First-principles data

* LiBe4H27B6(101) surface (space group P-4, No. 81): r2SCAN meta-GGA γ_surf 0.02 J m-2
* Sr2LaNpO6 (space group P21/c): r²SCAN+U La 5d orbital occupancy per atom 1.2, occupied La 5d band center relative to the valence band maximum -3.41 eV, La 4f orbital occupancy per atom 0.3, occupied La 4f band center relative to the valence band maximum -2.44 eV, Np 6d orbital occupancy per atom 1.6, occupied Np 6d band center relative to the valence band maximum -3.85 eV
* AuAgRb2Cl6 (space group I4/mmm, No. 139): r²SCAN+rVV10 volume per atom 27.4 Å3/atom
* sodium aurate (space group Cmcm, No. 63): DFT (PBEsol) lowest zone-center optical phonon frequency (negative if imaginary) 70.11 cm-1, isotropic average of the lattice thermal conductivity tensor at room temperature 4.808 W/m-K, directionally averaged lattice thermal conductivity at room temperature without isotope scattering 4.814 W/m-K
* YAu2Ga3 (space group C2/m): r2SCAN meta-GGA C46 3.9 GPa
* Sr2CuSe3O9 (space group P-1, No. 2): r2SCAN meta-GGA energy above the convex hull 3 meV atom⁻¹, energy of cohesion 4.35 eV atom⁻¹, D_calc 4.59 g/cm3
* zirconium orthogermanate (space group Cmmm, No. 65): GW (G0W0@PBE) theoretical electronic band gap 2.84 eV
* LaOBr on WSi2N4: HSE06 with r²SCAN's spin-orbit shift theoretical bandgap of WSi2N4 2.73 eV, theoretical bandgap of LaOBr 5.54 eV
* PbCsPSe4 (space group Pnma, No. 62): r²SCAN+rVV10 hole effective mass along b 1.2 m_e, hole mass parallel to the c-axis 4.2 m_e, m*_h,a 6.8 m_e
* Sr2MgUO6 (space group P21/c), Nb on U's site: r²SCAN with HSE06 band edges emission FWHM at room temperature for electron capture in charge state 0 0.64 eV
* MnGeI4 (space group C2/m, No. 12): r²SCAN+U+rVV10 magnitude of m_s(Mn) with SOC 4.63 μ_B
* Bi2FeGaO6 (space group P1): r2SCAN meta-GGA D_calc 7.97 g/cm3, E_compound − E_competing phases 21 meV atom⁻¹, energy of cohesion 4.48 eV atom⁻¹
* ordered Ge0.125Si0.875 (space group P6_3mc, No. 186): HSE06 hybrid DFT magnetic moment per atom 0.00 μB per atom
* WMnRuAl (space group F-43m): DFT-LDA near-Fermi-level density of states (DOS, window half-width ≈ 0.2 eV) 0.304 states/eV per atom, average v_F 2.911 10⁵ m/s
* InCaSrN (space group Cmcm, No. 63): r2SCAN meta-GGA volume per atom 24.4 Å3/atom
* K2OHBr (space group P2_1/m, No. 11): r2SCAN meta-GGA shear modulus μ 9.7 GPa, Young's modulus 24.7 GPa, Poisson's ratio 0.28, D_calc 2.54 g/cm3, bulk modulus 18.6 GPa, universal elastic anisotropy index 1.3
* Au6Cu2Ge (space group C2/m, No. 12): r2SCAN meta-GGA density of states at the Fermi level with spin-orbit coupling 0.30 per eV per atom
* Ga6NiLa2 (space group Fm-3m, No. 225): r2SCAN meta-GGA electric field gradient (EFG) V_zz at lanthanum nuclei 0.00 ×10²¹ V/m², electric field gradient (EFG) V_zz at nickel nuclei 0.00 ×10²¹ V/m², electric field gradient (EFG) V_zz at gallium nuclei 0.44 ×10²¹ V/m², gallium electric field gradient (EFG) asymmetry parameter 0.00, unsigned quadrupole coupling constant (QCC) of Ga 1.82 MHz, highest Ga NQR frequency 0.912 MHz
* GaAl7N8 (space group Cm), Mg on Ga's site, in the growth that favours it most: r²SCAN with HSE06 band edges (remark: further charges may be stable) formation energy (charge 0, Fermi level at VBM) 2.08 eV, formation energy (charge -1, Fermi level at VBM) 3.12 eV
* Tl2Mg6Ba (space group P4/mmm, No. 123): r2SCAN meta-GGA Bader volume averaged over Ba sites 30.6 Å³, Bader volume averaged over Mg sites 18.9 Å³, Bader volume averaged over Tl sites 49.3 Å³
* 4H-stannic selenide, at 600 K: r²SCAN+rVV10 κ_L along a 4.8 W/m-K, b-axis lattice thermal conductivity 4.8 W/m-K, κ_L,c 0.74 W/m-K
* Al2EuTe4 (space group P4/nbm, No. 125): r²SCAN+rVV10 magnitude of m_s(Eu) with SOC 6.93 μ_B, net spin magnetic moment including spin–orbit interaction 6.98 μB per formula unit
* indium tantalate (010) covered by silver (001): r²SCAN+rVV10 (remark: this method failed a lab check: a work of adhesion's change between two substrates) ideal work of separation (W_sep) 1.05 J m-2, W_ad (capped at 2γ_metal) 1.05 J m-2, equilibrium wetting angle θ_eq 101 degrees
* ordered MgSn0.5Ge0.5N2 (space group Pmn2_1, No. 31), free holes: r²SCAN+SOC (PF/τ)_max (300 K) 26 ×10¹⁰ W/(m K² s), (PF/τ)_max (600 K) 49 ×10¹⁰ W/(m K² s), (PF/τ)_max (900 K) 59 ×10¹⁰ W/(m K² s)